When Tl2Cd3Se4 (Pmc2_1, #26) is calculated with r2SCAN+rVV10, the mass density is 6.66 g/cm^3, the formation energy ΔE_cp relative to the most competing phases is 44 meV/atom and the E_coh per atom is 2.75 eV atom⁻¹.
When Sn2OF2 (C2/m) is calculated with DFT (r2SCAN), the mass density is 5.11 g/cm^3, the formation energy ΔE_cp relative to the most competing phases is 8 meV/atom and the E_coh per atom is 4.22 eV atom⁻¹. Experimentally, it has a density of 5.11 g/cm³ (single crystal, measured density).
We ran r2SCAN+D4 on YHO (Pnma, #62) and found that its mass density is 4.73 g/cm^3 and its formation energy ΔE_cp relative to the most competing phases is -26 meV/atom.
When LiMg3Pt2 (Pn-3m) is calculated with r2SCAN+rVV10, the mass density is 6.73 g/cm^3, the formation energy ΔE_cp relative to the most competing phases is 224 meV/atom, the E_coh per atom is 3.70 eV atom⁻¹ and the electronic density of states at the Fermi level N(E_F) is 0.26 per eV per atom.
We ran DFT (PBEsol) on L12 ZnPt3 (Pm-3m) and found that its mass density is 18.58 g/cm^3, its nearest-neighbor distance averaged over all atoms is 2.740 Å, its unit-cell parameter a is 3.874 Å and its average distance from the Zn site to its 12 nearest neighbors is 2.740 Å. Experiment gives it a = 3.89 Å (L1_2, stable below about 800 C).
When Zr2CdZnAl4 (P4/mmm, #123) is calculated with DFT (r2SCAN), the mass density is 5.54 g/cm^3, the formation energy ΔE_cp relative to the most competing phases is 40 meV/atom, the E_coh per atom is 3.98 eV atom⁻¹ and the electronic density of states at the Fermi level N(E_F) is 0.24 per eV per atom.
We ran DFT (PBE) on Li7Ga2 (P-3m1, #164) and found that its mass density is 2.13 g/cm^3, its formation energy ΔE_cp relative to the most competing phases is 9 meV/atom, its E_coh per atom is 2.03 eV atom⁻¹ and its electronic density of states at the Fermi level N(E_F) is 0.45 per eV per atom.
When L12 TiCo3 is calculated with DFT (r2SCAN), the mass density is 8.08 g/cm^3, the E_coh per atom is 4.88 eV atom⁻¹ and the electronic density of states at the Fermi level N(E_F) is 0.85 per eV per atom.
When Ni4Bi13I6 (Immm, #71) is calculated with r2SCAN+rVV10, the mass density is 8.03 g/cm^3, the formation energy ΔE_cp relative to the most competing phases is 29 meV/atom, the E_coh per atom is 2.83 eV atom⁻¹ and the electronic density of states at the Fermi level N(E_F) is 0.27 per eV per atom.
We ran r2SCAN+U on FeWO4 (Pc, #7) and found that its mass density is 6.67 g/cm^3 and its formation energy ΔE_cp relative to the most competing phases is 66 meV/atom. As measured, FeWO4 (ferberite, P2/c) has a density of 7.5 g/cm³ (specific gravity).
When AlSiF7 (Imma, #74) is calculated with DFT (r2SCAN), the mass density is 2.96 g/cm^3, the formation energy ΔE_cp relative to the most competing phases is 65 meV/atom and the E_coh per atom is 5.13 eV atom⁻¹.
We ran r2SCAN+rVV10 on gamma-TeO2 (P212121) and found that its mass density is 5.55 g/cm^3 and its E_coh per atom is 3.84 eV atom⁻¹. As measured, TeO2 (P41212) has a cohesive energy of 3.57 eV per atom (heats of formation). As measured, TeO2 (paratellurite, P43212) has a density of 6.018 g/cm³ (X-ray).
When NbRuGe (Pnma, #62) (spin polarisation off) is calculated with DFT (r2SCAN), the mass density is 9.54 g/cm^3, the E_coh per atom is 6.00 eV atom⁻¹ and the electronic density of states at the Fermi level N(E_F) is 0.729 per eV per atom.
When Li4(BH4)Cl3 (P6_3cm, #185) is calculated with DFT (r2SCAN), the mass density is 1.44 g/cm^3, the formation energy ΔE_cp relative to the most competing phases is 10 meV/atom and the E_coh per atom is 3.36 eV atom⁻¹.
We ran DFT (r2SCAN) on Ta2CN2 (P-4m2, #115) and found that its mass density is 12.63 g/cm^3, its E_coh per atom is 7.23 eV atom⁻¹ and its electronic density of states at the Fermi level N(E_F) is 0.304 per eV per atom.
We ran r2SCAN+U on BaMo2(PO4)3 (Cc, #9) and found that its mass density is 4.00 g/cm^3 and its formation energy ΔE_cp relative to the most competing phases is 14 meV/atom.
When BaAl2O4 (Ama2, #40) is calculated with DFT (r2SCAN), the mass density is 4.08 g/cm^3, the formation energy ΔE_cp relative to the most competing phases is -24 meV/atom and the E_coh per atom is 6.27 eV atom⁻¹. When BaAl2O4 (P63) is measured, the density is 3.99 g/cm³.
When SrPt2Cd3 (P6/mmm, #191) (spin polarisation off) is calculated with DFT (r2SCAN), the mass density is 10.24 g/cm^3, the E_coh per atom is 3.31 eV atom⁻¹ and the electronic density of states at the Fermi level N(E_F) is 0.389 per eV per atom.
When pyrite CuS2 is calculated with DFT (r2SCAN), the mass density is 4.38 g/cm^3, the formation energy ΔE_cp relative to the most competing phases is 11 meV/atom, the E_coh per atom is 3.45 eV atom⁻¹ and the electronic density of states at the Fermi level N(E_F) is 0.48 per eV per atom. When it is measured, the density is 4.24 g/cm³ (pyrite type).
When InGa3 (Cm) is calculated with DFT (r2SCAN), the mass density is 6.24 g/cm^3, the E_coh per atom is 2.70 eV atom⁻¹ and the electronic density of states at the Fermi level N(E_F) is 0.18 per eV per atom.
We ran DFT (r2SCAN) on tetragonal CoSe (P4/nmm) and found that its mass density is 5.92 g/cm^3, its E_coh per atom is 3.84 eV atom⁻¹ and its electronic density of states at the Fermi level N(E_F) is 0.775 per eV per atom. As measured, CoSe (P63/mmc) has a cohesive energy of 721 kJ/mol (heats of formation). As measured, CoSe (freboldite, P63/mmc) has a density of 7.56 g/cm³ (X-ray density).
We ran DFT (r2SCAN) on L10 CuAu and found that its mass density is 14.89 g/cm^3, its formation energy ΔE_cp relative to the most competing phases is -7 meV/atom, its E_coh per atom is 3.71 eV atom⁻¹ and its electronic density of states at the Fermi level N(E_F) is 0.28 per eV per atom. As measured, CuAu (tetra-auricupride, P4/mmm) has a density of 15.03 g/cm³.
We ran DFT (r2SCAN) on ScCuSi (P6_3/mmc, #194) and found that its mass density is 4.77 g/cm^3, its formation energy ΔE_cp relative to the most competing phases is 40 meV/atom, its E_coh per atom is 4.85 eV atom⁻¹ and its electronic density of states at the Fermi level N(E_F) is 0.39 per eV per atom. Experiment gives ScCuSi (TiNiSi type, Pnma) a density of 4.81 g/cm³ (X-ray density, X-ray diffraction).
We ran r2SCAN+rVV10 on Y2SbAs (I4_1/amd, #141) and found that its mass density is 5.75 g/cm^3, its formation energy ΔE_cp relative to the most competing phases is 41 meV/atom, its E_coh per atom is 5.21 eV atom⁻¹ and its electronic density of states at the Fermi level N(E_F) is 0.10 per eV per atom.